Simulation summary

formula & symmetry & functional & result \\
\hline
K$_2$AuBr$_3$Cl & Amm2 & PET-MAD-S 1.6 (machine-learned potential) & unit-cell volume (Z = 2) 459.4 Å³; volume per atom 32.81 Å³ \\
LiNi$_2$FeO$_4$ & P$\bar{4}$2$_1$m & PBE+U & unit-cell volume 180.0 Å³; number of formula units Z 2 \\
ordered Cd$_{0.5}$Zn$_{0.5}$S & P$\bar{4}$m2 & LDA & unit-cell volume 167.9 Å³; number of atoms in the cell 8 \\
Ti$_3$Sn & I4/mmm & LDA & volume of the unit cell (8 atoms) 135.8 Å³; volume per atom 16.98 Å³ \\
La$_2$YAg$_3$O$_6$ & C2/m & PBEsol & unit cell volume 431.1 Å³; number of formula units Z 2 \\
K$_2$CdSi & Cmcm & r2SCAN & unit-cell volume 530.1 Å³; number of atoms in the cell 16 \\
CuGaSi$_2$O$_6$ & R3 & HSE06 & conventional cell volume (hexagonal axes, 30 atoms) 266.2 Å³ \\
CrP & P6$_3$/mmc & PBEsol & unit cell volume 47.51 Å³; number of atoms in the cell 4 \\
La$_2$Cr$_2$C$_3$ & C2/m & WC & volume of the conventional unit cell (14 atoms) 208.7 Å³ \\
PbCu2HgTeSe3 & Cm & r2SCAN+rVV10 & unit cell volume (16 atoms) 422.6 Å³; volume per atom 26.41 Å³ \\
Sm$_3$Hf(HO$_2$)(SeO$_4$)$_4$(OH)$_4$·3H$_2$O & P1 & r2SCAN+rVV10 & unit cell volume (Z = 1) 488.4 Å³; volume per atom 11.10 Å³ \\
rock-salt GeSe & Fm-3m & PBEsol & cell volume (8 atoms) 172.2 Å³; volume per atom 21.53 Å³ \\
Cd2Zn3SSe4 & R3m & PET-OMat-S+D3(BJ) (machine-learned potential) & unit-cell volume (hexagonal axes) 729.1 Å³; number of atoms in the cell 30 \\
W$_2$Ru$_4$IrPt & Amm2 & MACE-MPA-0 (machine-learned potential) & unit cell volume (Z = 2) 234.0 Å³; volume per atom 14.62 Å³ \\
VWC$_2$ & Imm2 & r2SCAN & unit cell volume 79.11 Å³; number of formula units Z 2 \\
BiPd$_2$Te$_2$ & P6$_3$/mmc & r2SCAN & unit cell volume (10 atoms) 245.4 Å³ \\